DFT (r2SCAN) run on Sr₃SiO₅ in P4/ncc, no. 130 finished: unit-cell volume = 522.0 Å³, number of formula units Z = 4, volume per atom = 14.50 Å³
PBE+D3 run on AgNO3 in R-3c finished: unit-cell volume (hexagonal axes, Z = 6) = 401.1 Å³, volume per atom = 13.37 Å³
DFT (PBE) run on Ag₃Yb in Pmmn, no. 59 finished: unit-cell volume = 167.0 Å³, number of atoms in the cell = 8, volume per atom = 20.87 Å³
DFT (r2SCAN) run on half-Heusler FeNbSb finished: unit-cell volume (Z = 4) = 208.3 Å³